Task: estimate the HSE06 result for BaPdZn2 (No. 166).
Answer: lowest optical phonon frequency at Γ (imaginary shown as negative) 46.79 1/cm

Q: What does LDA give for Li2TeF6 (No. 162)?
A: The lowest optical phonon frequency at Γ (imaginary shown as negative) is 64.05 1/cm.

Q: What does HSE06 give for NiWO4 (P2/c) (-1.5% biaxial strain in the (100) plane) (remark: not the ground state)?
A: The lowest optical phonon frequency at Γ (imaginary shown as negative) is 100.3 1/cm.

Q: What does PBEsol give for V5MoFe4 (P4/mmm)?
A: The lowest optical phonon frequency at Γ (imaginary shown as negative) is 65.54 1/cm.

Q: What does r2SCAN give for YMn2Ge2 (I4/mmm)?
A: The lowest optical phonon frequency at Γ (imaginary shown as negative) is 121.8 1/cm.

Q: What does HSE06+D3(BJ) give for In3GaSe3S (No. 160)?
A: The lowest optical phonon frequency at Γ (imaginary shown as negative) is 22.23 1/cm.

Task: estimate the vdW-DF3-opt1 result for C24H18N6 (No. 2).
Answer: lowest optical phonon frequency at Γ (imaginary shown as negative) -79.84 1/cm

Task: estimate the r2SCAN result for Ti2TaMoNb2C6 (C2) (-1.5% biaxial strain in the (001) plane).
Answer: lowest optical phonon frequency at Γ (imaginary shown as negative) 86.31 1/cm

Task: estimate the r2SCAN result for Ag3Pt4Zn (No. 139) (using the Mg3Pt4Zn cell parameters).
Answer: lowest optical phonon frequency at Γ (imaginary shown as negative) 81.67 1/cm

Task: estimate the r2SCAN result for CuCdSn2Sb4 (No. 82).
Answer: lowest optical phonon frequency at Γ (imaginary shown as negative) 45.17 1/cm

Task: estimate the MACE-MPA-0 (machine-learned potential) result for Al2PSbO8 (No. 65).
Answer: lowest optical phonon frequency at Γ (imaginary shown as negative) 178.4 1/cm

Task: estimate the PBEsol result for HfScIn (No. 129).
Answer: lowest optical phonon frequency at Γ (imaginary shown as negative) 77.20 1/cm

Q: What does r2SCAN give for Sc4TiVCo6 (No. 12) (remark: doubtful)?
A: The lowest optical phonon frequency at Γ (imaginary shown as negative) is 112.1 1/cm.

Q: What does PBEsol give for Ti2WC2 (No. 160)?
A: The lowest optical phonon frequency at Γ (imaginary shown as negative) is 133.8 1/cm.

Task: estimate the HISS result for Na2Ga2SSe3 (C2).
Answer: lowest optical phonon frequency at Γ (imaginary shown as negative) 64.81 1/cm

Task: estimate the SevenNet-0 (machine-learned potential) result for Li2CdPbO4 (No. 121) (remark: doubtful: it relaxed to a cell whose proportions differ from the given one's by over 8%).
Answer: lowest optical phonon frequency at Γ (imaginary shown as negative) 78.99 1/cm